{"compound": "Mg4HgSTe4", "space_group": "R3m", "method": "Hartree-Fock", "conventional cell volume (hexagonal axes) [Å³]": 1006, "number of formula units Z": 3, "volume per atom [Å³]": 33.54}
{"compound": "ordered W0.25Mo0.75Ni", "space_group": "P-6m2", "method": "GGA-PBE", "cell volume V [Å³]": 108.3, "number of atoms in the cell": 8}
{"compound": "L11 NiCu", "method": "EAM (force field)", "unit cell volume (hexagonal axes, 6 atoms) [Å³]": 68.44}
{"compound": "ScGaAl2N4", "space_group": "P4/mmm", "method": "AM05", "unit-cell volume [Å³]": 75.28, "number of formula units Z": 1, "volume per atom [Å³]": 9.410}
{"compound": "NdNi2Sb2", "space_group": "I4/mmm", "method": "r2SCAN meta-GGA", "unit-cell volume (Z = 2) [Å³]": 200.5}
{"compound": "Mg2Y2CuAu3", "space_group": "I4mm", "method": "HSE12s", "unit cell volume (16 atoms) [Å³]": 325.1, "volume per atom [Å³]": 20.32}
{"compound": "BaTcO4I", "space_group": "C2/m", "method": "r2SCAN+rVV10", "unit cell volume [Å³]": 671.7, "number of atoms in the cell": 28, "volume per atom [Å³]": 23.99}
{"compound": "K2Cr3S6", "space_group": "C2/m", "method": "r2SCAN meta-GGA", "conventional cell volume [Å³]": 473.4, "number of atoms in the cell": 22}
{"compound": "ZrTa2C3", "space_group": "P-3m1", "method": "PET-OMAD-S (machine-learned potential)", "unit cell volume [Å³]": 68.65, "number of atoms in the cell": 6, "volume per atom [Å³]": 11.44}
{"compound": "BaCo6S8", "space_group": "R-3", "method": "r2SCAN meta-GGA", "unit cell volume (hexagonal axes, Z = 3) [Å³]": 761.4}
{"compound": "IrSe2", "space_group": "Pnnm", "method": "r2SCAN+rVV10", "cell volume V [Å³]": 116.1, "number of atoms in the cell": 6}
{"compound": "In4GaP4As", "space_group": "I-4m2", "method": "GGA-PBEsol", "cell volume [Å³]": 495.9, "number of formula units Z": 2}
{"compound": "Fe2Co3Sn", "space_group": "P-3m1", "method": "TM", "volume of the conventional unit cell [Å³]": 74.74, "number of formula units Z": 1, "volume per atom [Å³]": 12.46}
{"compound": "CaSnO2S", "space_group": "P4/mmm", "method": "MACE-MPA-0 (machine-learned potential)", "unit-cell volume [Å³]": 85.47, "number of atoms in the cell": 5}
{"compound": "ScHf3Nb2", "space_group": "P-62m", "method": "rev-vdW-DF2", "cell volume [Å³]": 126.0, "number of formula units Z": 1}
{"compound": "Hf2TiFe6Sn3", "space_group": "Immm", "method": "HSE06 hybrid DFT", "cell volume V (Z = 2) [Å³]": 338.9}
{"compound": "ReNi8", "space_group": "I4/mmm", "method": "MACE-MPA-0 (machine-learned potential)", "unit cell volume [Å³]": 204.2, "number of atoms in the cell": 18}
{"compound": "Zr5RuSb2", "space_group": "I4/mcm", "method": "r2SCAN meta-GGA", "volume of the unit cell (Z = 4) [Å³]": 694.7}
{"compound": "CaPtPb2O6", "space_group": "Cmmm", "method": "MACE-MPA-0 (machine-learned potential)", "cell volume [Å³]": 297.7, "number of atoms in the cell": 20}
{"compound": "FePt2", "space_group": "P-62m", "method": "GGA-PBEsol", "cell volume [Å³]": 126.5, "number of atoms in the cell": 9, "volume per atom [Å³]": 14.05}
{"compound": "TiMoNb3Ru5", "space_group": "Pm", "method": "MACE-MPA-0 (machine-learned potential)", "volume of the unit cell (Z = 1) [Å³]": 155.2}
{"compound": "In2Hf3N4", "space_group": "P-3m1", "method": "r2SCAN meta-GGA", "unit cell volume (9 atoms) [Å³]": 135.6}
{"compound": "NaCl-type BaSe", "method": "PET-OMAD-S (machine-learned potential)", "conventional cell volume [Å³]": 282.5, "number of atoms in the cell": 8}
{"compound": "CsRbOsO4", "space_group": "I-4", "method": "GGA-PBEsol", "conventional cell volume [Å³]": 368.5, "number of formula units Z": 2}
{"compound": "Fe5Se6", "space_group": "Pmm2", "method": "r2SCAN meta-GGA", "unit cell volume (11 atoms) [Å³]": 257.4}
{"compound": "Zr4AgIn", "space_group": "P2/m", "method": "GGA-PBEsol", "volume of the conventional unit cell [Å³]": 125.5, "number of atoms in the cell": 6}
{"compound": "HgZnSeTe", "space_group": "R3m", "method": "GGA-PBE", "cell volume (hexagonal axes) [Å³]": 364.5, "number of formula units Z": 3}
{"compound": "NaFeGe2O6", "space_group": "C2/c", "method": "r2SCAN+U", "cell volume [Å³]": 470.8, "number of atoms in the cell": 40, "volume per atom [Å³]": 11.77}
{"compound": "Fe4Co8SiGe3", "space_group": "Pm-3m", "method": "GGA-PBEsol", "unit cell volume [Å³]": 177.6, "number of formula units Z": 1}
{"compound": "Rb2K2ZrPo4", "space_group": "I41/acd", "method": "r2SCAN meta-GGA", "unit-cell volume (Z = 8) [Å³]": 3419, "volume per atom [Å³]": 47.48}
{"compound": "EuZnGa2", "space_group": "Cmcm", "method": "GGA-PBEsol", "unit cell volume (Z = 4) [Å³]": 306.4}
{"compound": "KH2Cl3", "space_group": "C2/c", "method": "r2SCAN meta-GGA", "cell volume (Z = 4) [Å³]": 539.3}